Task: estimate the DFT (PBEsol) result for orthorhombic MgZn₃O₄ (magnesium zinc oxide) [Cmcm].
Answer: unit cell volume 394.9 Å³ and number of atoms in the cell 32

Task: estimate the DFT (PBEsol) result for TiYLu2O6 [R32].
Answer: unit cell volume (hexagonal axes) 396.5 Å³ and number of formula units Z 3

Task: estimate the vdW-DF-cx result for monoclinic Pb₃CGe₂ [Cm].
Answer: unit cell volume (24 atoms) 672.1 Å³

Q: What does r2SCAN meta-GGA give for orthorhombic CaPdAl intermetallic [Pbcm]?
A: The unit cell volume (12 atoms) is 250.2 Å³.

Task: estimate the PET-MAD-S 1.6 (machine-learned potential) result for orthorhombic BaZnMgTe₃ (barium zinc magnesium telluride) [Cmcm].
Answer: unit cell volume 743.8 Å³ and number of formula units Z 4

Task: estimate the PET-MAD-S 1.6+D3(BJ) (machine-learned potential) result for monoclinic Cd₄Zn₄Te₃S₅ [Cm].
Answer: unit cell volume 806.3 Å³ and number of atoms in the cell 32

Task: estimate the LAK result for hexagonal Nd₃Ga₃Ge₂O₁₀S₃ [P6̄2c].
Answer: unit cell volume 663.6 Å³ and number of formula units Z 2

Q: What does r2SCAN meta-GGA give for tetragonal TiV₂Ru₂ intermetallic [I4/mmm]?
A: The unit cell volume (Z = 2) is 137.2 Å³ and the volume per atom is 13.72 Å³.